With DFT-PBEsol, we obtain for Ge₃Si [P4̄m2] a conventional cell volume of 177.4 Å³ and a number of formula units Z of 2.
Calculations on nickel manganite [Fd3̄m] with DFT-r2SCAN yield a volume of the unit cell (Z = 8) of 583.5 Å³ and a volume per atom of 10.42 Å³.
Calculations on NaYNi₂O₄ [P4/mmm] with DFT-r2SCAN yield a unit cell volume (8 atoms) of 88.40 Å³ and a volume per atom of 11.05 Å³.
With DFT-r2SCAN, we obtain for Nb₄Ru₄Ir₅ [I4/m] a unit-cell volume (26 atoms) of 392.1 Å³.
Calculations on KAgS2 [P4/mbm] with HSEsol yield a cell volume V of 193.3 Å³, a number of formula units Z of 2 and a volume per atom of 24.16 Å³.
Calculations on Rb₆PdGe₄Cl₂₄ [C2/m] with r2SCAN+rVV10 yield a cell volume V (Z = 2) of 2002 Å³.
With DFT-PBE, we obtain for Sc2PCl3 [P4/mmm] a conventional cell volume (6 atoms) of 137.6 Å³ and a volume per atom of 22.94 Å³.
Calculations on AgCuO₂ [P2₁/c] with vdW-DF3-opt1 yield a unit cell volume (Z = 2) of 91.73 Å³.
Calculations on NiAs-type nickel bismuthide [P6₃/mmc] with DFT-PBEsol yield a cell volume V (4 atoms) of 75.59 Å³.
Calculations on AgAuSb [P4/nmm] with optB88-vdW yield a volume of the unit cell (6 atoms) of 131.2 Å³.
Calculations on CuGa2AsSe2 [Cmc21] with r2SCAN+D3(BJ)-ATM yield a unit cell volume (24 atoms) of 532.7 Å³.
Calculations on K₂SiTe₅ [I4/mcm] with DFT-r2SCAN yield a unit cell volume of 1112 Å³ and a number of formula units Z of 4.
Calculations on Pb₃Bi(PO₄)₃ [Cc] with DFT-r2SCAN yield a volume of the conventional unit cell (76 atoms) of 1130 Å³.
Calculations on Na7LiO4 [P42/mmc] with DFT-r2SCAN yield a volume of the unit cell of 315.8 Å³ and a number of formula units Z of 2.
Calculations on MgAuGaSe₃ [Cm] with DFT-r2SCAN yield a volume of the conventional unit cell (Z = 2) of 302.7 Å³.
With HISS, we obtain for TaPd2 [Cmcm] (remark: doubtful) a volume of the unit cell of 187.3 Å³ and a number of formula units Z of 4.
Calculations on titanium monosulfide [P6̄m2] with optB88-vdW yield a volume of the conventional unit cell of 30.11 Å³, a number of formula units Z of 1 and a volume per atom of 15.05 Å³.
With HISS+SOC, we obtain for Pt₅Pd [Cmmm] a cell volume (Z = 2) of 179.2 Å³ and a volume per atom of 14.94 Å³.
Calculations on ZnInPS [R3m] with MACE-MPA-0+D3(BJ) (machine-learned potential) yield a unit cell volume (hexagonal axes) of 272.9 Å³, a number of atoms in the cell of 12 and a volume per atom of 22.74 Å³.
With PBE+D3, we obtain for tin dioxide [Fd3̄m] a unit cell volume (Z = 16) of 752.5 Å³.
Calculations on Ca3YNP2 [Immm] with MACE-MPA-0 (machine-learned potential) yield a unit cell volume of 313.0 Å³, a number of atoms in the cell of 14 and a volume per atom of 22.35 Å³.
Calculations on Cs4Au3Ag [Pmm2] with DFT-r2SCAN yield a cell volume V (Z = 1) of 328.4 Å³.
With MACE-MPA-0 (machine-learned potential), we obtain for ScAl₃N₄ [P4̄3m] a unit cell volume of 92.82 Å³ and a number of formula units Z of 1.
Calculations on BaNi₂P₂ [I4/mmm] with DFT-PBEsol yield a cell volume (Z = 2) of 176.7 Å³.